First-principles data

Q: What does r²SCAN give for LiAcMgPt2 (I-4m2)?
A: The density of states at the Fermi level with spin-orbit coupling is 0.38 per eV per atom.

Task: estimate the r²SCAN result for Y4Ge2SeS (P2/m).
Answer: ε_2 at 3 eV excluding the intraband (Drude) term 8.1 and ε_2 at 5 eV excluding the intraband (Drude) term 7.4

Task: estimate the r²SCAN result for BaCd2F7 (I4/mmm).
Answer: real part of the dielectric constant at a wavelength of 633 nm 1.3 and imaginary part of the dielectric function at 633 nm 0.31

Q: What does r²SCAN give for Zr2IrNi3 (R-3m)?
A: The calculated band gap E_g is 0.0 eV.